First-principles data

Within r²SCAN, the lithium thallium bismuth fluoride Li2TlBi3F16 [P-4] is found to have a volume of the unit cell of 302.1 Å³, a number of atoms in the cell of 22 and a volume per atom of 13.73 Å³.
Within r²SCAN, Ba2CuFeO3S [P4/nmm] is found to have a volume of the unit cell of 265.5 Å³, a number of formula units Z of 2 and a volume per atom of 16.59 Å³.
Within PBEsol, Mg2NH [R-3m] is found to have a volume of the unit cell (hexagonal axes) of 131.8 Å³ and a number of formula units Z of 3.
α-Ag3VO4 was studied in BLYP, where its volume of the unit cell (Z = 4) equals 537.3 Å³ and its volume per atom equals 16.79 Å³.
Within r²SCAN, Ba3CS [C2] is found to have a volume of the unit cell of 3230 Å³ and a number of atoms in the cell of 80.
the Ba-Pt-Sn compound BaPtSn [P-6m2] was studied in rev-vdW-DF2, where its volume of the unit cell equals 87.80 Å³ and its number of formula units Z equals 1.
B2 IrAl was studied in BEEF-vdW, where its volume of the unit cell (Z = 1) equals 27.52 Å³.
Within PBEsol, the Pd-Ni-Tl compound PdNi2Tl [P4/mmm] is found to have a volume of the unit cell (Z = 1) of 56.32 Å³ and a volume per atom of 14.08 Å³.
the calcium tin telluride CaSn2Te3 [Cmmm] was studied in r²SCAN, where its volume of the unit cell (Z = 2) equals 397.0 Å³.
Within r2SCAN+rVV10, BaSrZnTeO6 [P42/nnm] is found to have a volume of the unit cell (40 atoms) of 516.0 Å³ and a volume per atom of 12.90 Å³.
the barium cerium tungsten oxide Ba2CeWO6 [P-1] was studied in r2SCAN+U, where its volume of the unit cell (10 atoms) equals 158.4 Å³.
Within rVV10, AtI3 [Cmc21] is found to have a volume of the unit cell (Z = 4) of 710.6 Å³.